First-principles data

1. LaZnIn2 (space group C2/m): r²SCAN DOS within ~0.4 eV of E_F 0.462 states/eV per atom, highest Γ-point phonon frequency of the simulation cell 159.2 cm^-1
2. InGaAs2(001) covered by TaGe2: r2SCAN with HSE06 band edges (remark: this method failed a lab check: a barrier's change between two contacts on one III–V crystal; this method failed a lab check: a barrier's change between two nitrides or other such compounds on Si or Ge) n-SBH -0.02 eV, p-SBH 0.54 eV
3. TiNbZn6 (space group P4/mmm): r²SCAN electric field gradient V_zz at Ti -0.21 ×10²¹ V/m², Ti-site field-gradient asymmetry parameter 0.00, size of the Ti NMR quadrupolar coupling C_Q 1.23 MHz, highest nuclear quadrupole resonance frequency of titanium 0.263 MHz, electric field gradient V_zz at Nb -0.60 ×10²¹ V/m², Nb-site field-gradient asymmetry parameter 0.00
4. cubic ThO2(111)/monoclinic Y2Si2O7(110) junction: r2SCAN+rVV10 interface separation energy 1.28 J/m², d_min (film–substrate) 2.21 angstrom, interfacial dipole shift -0.05 eV
5. Cs3Dy2US6 (space group C2/m): r2SCAN+rVV10 net moment of the non-4f electrons 3 μB per formula unit, magnetization μ₀M without 4f moments 0.10 T, percentage spin polarisation at E_F without 4f moments 87
6. K3Ac(BO3)2 (space group P-3m1): r²SCAN energy separation ΔE to the next valence band 0.10 eV
7. C12H16CaN12O16Rb2 (space group C2/m): r2SCAN+rVV10 occupation n_4p per Rb atom 6.0, rubidium 4p band centre (filled states only, valence band top at zero) -7.80 eV, occupation n_2p per C atom 1.8, carbon 2p band centre (filled states only, valence band top at zero) -6.29 eV, occupation n_2p per O atom 4.8, oxygen 2p band centre (filled states only, valence band top at zero) -2.70 eV
8. La6PdZn2 (space group P-62m): r²SCAN volumetric mass density 6.75 g/cc
9. MgGa2GeN4 (space group Pmm2): HSE12 calculated energy gap 2.69 eV
10. CsCdRuBr6 (space group C2): HSE06 largest sphere-integrated Ru moment magnitude 0.81 μB
11. Mn(SO4)F (space group C2/c): r2SCAN+U electron effective mass along [10−1] 0.29 m0, electron effective mass along [101] 1.4 m0, electron effective mass along b 29 m0
12. CeS3 (space group Cmcm): r2SCAN+rVV10 shifted to the HSE06 gap refractive index for 589 nm light polarised parallel to the a-axis 3.09, refractive index for 589 nm light polarised parallel to the b-axis 2.78, refractive index along the c axis at 589 nm 3.85
13. LiCuAl2O4 (space group I-4): r²SCAN calculated energy gap 1.18 eV
14. 1L-BiOCl/1L-BiITe: HSE06 with r2SCAN's spin-orbit shift calculated band gap E_g of BiOCl 3.51 eV
15. MgZn6Se5Te2 (space group R3m), +1.6% biaxial strain in the (0001) plane: PBEsol (remark: doubtful: the gap is so narrow that the bands may be inverted) m_e* 0.08 m0
16. PF3 (space group Ama2): GW (G0W0 from r2SCAN) calculated energy gap 10.28 eV
17. Al5PSb3As (space group Cm): WC volume per atom 26.2 Å3/atom
18. C5H5ClN2 (space group P21/c): r2SCAN+rVV10 energy above the convex hull 284 meV per atom, cohesive energy 4.79 eV atom⁻¹, volumetric mass density 1.54 g/cc
19. LaAlGe (space group P63/mmc): r²SCAN abs. cross section per particle volume (small sphere in water, 400–700 nm) 18 μm²/μm³, abs. cross section per particle volume (small sphere in water, 700–1350 nm) 5.3 μm²/μm³
20. SrZn2As2 (space group P-3m1), O on As's site: r2SCAN with HSE06 band edges ε(+/−) − E_v 0.49 eV, E_c − ε(+/−) 0.65 eV, ε(−/2−) − E_v 0.98 eV, E_c − ε(−/2−) 0.17 eV
21. Nb2PdGa3 (space group P63/mmc): r²SCAN density of states at the Fermi energy 0.27 per eV per atom
22. double perovskite Ba2ScOsO6: r²SCAN electric field gradient V_zz at Ba 0.131 ×10²¹ V/m², Ba-site field-gradient asymmetry parameter 0.00, size of the Ba NMR quadrupolar coupling C_Q 0.747 MHz, highest nuclear quadrupole resonance frequency of barium 0.373 MHz, electric field gradient V_zz at Sc -0.20 ×10²¹ V/m², Sc-site field-gradient asymmetry parameter 0.00
23. Rh3Pt5 (space group P4/mmm): r²SCAN interband contribution to ε_2 at 0.5 eV 249, interband contribution to ε_2 at 0.75 eV 115, interband contribution to ε_2 at 1 eV 61, interband contribution to ε_2 at 1.25 eV 44, interband contribution to ε_2 at 1.5 eV 33, interband contribution to ε_2 at 2 eV 25
24. Ca5La3Se8 (space group R-3m): r²SCAN ΔH_f -2.25 eV atom⁻¹
25. Pt3B (space group P6322): r²SCAN volumetric mass density 18.13 g/cc, decomposition energy ΔE_d (compound minus competing phases) 51 meV per atom, cohesive energy 5.99 eV atom⁻¹, electronic DOS g(E_F) 0.32 per eV per atom
26. rhombohedral RbLaSe2(0001)/hexagonal BN(0001) junction: r2SCAN+rVV10 interface separation energy 0.176 J/m², d_min (film–substrate) 3.35 angstrom, interfacial dipole shift -0.0381 eV
27. ZrFeCo4 (space group F-43m): PBEsol+DMFT highest long-lived on-site d-electron moment in the paramagnetic (PM) phase 2.634 μB, largest instantaneous d-shell magnetic moment 2.817 μB
28. Pb2SnCdTe4 (space group R3m), R3m order with 10% unlike pairs: PBEsol volume per atom 31.1 Å3/atom
29. Ba3Ga2TiO8 (space group P-3m1): r²SCAN incompressibility 114 GPa
30. LiLuSiO4 (space group Pnma): r²SCAN square root of the per-axis mean-square displacement (MSD) of Li at 0 K 0.101 angstrom, square root of the per-axis mean-square displacement (MSD) of Lu at 0 K 0.030 angstrom, square root of the per-axis mean-square displacement (MSD) of Si at 0 K 0.041 angstrom, square root of the per-axis mean-square displacement (MSD) of O at 0 K 0.056 angstrom
31. Zn2CrN3 (space group Cmc21): r²SCAN r.m.s. amplitude of vibration of zinc parallel to the a axis at 298 K 0.079 angstrom, square root of the b-axis mean-square displacement of Zn at 298 K 0.079 angstrom, r.m.s. amplitude of thermal vibration of Zn along the c-axis at T = 298 K 0.081 angstrom, r.m.s. amplitude of vibration of chromium parallel to the a axis at 298 K 0.059 angstrom, square root of the b-axis mean-square displacement of Cr at 298 K 0.061 angstrom, r.m.s. amplitude of thermal vibration of Cr along the c-axis at T = 298 K 0.062 angstrom
32. amorphous Fe73B20Ni7: r²SCAN (remark: a learned potential made the glass) specific mass 7.43 g/cc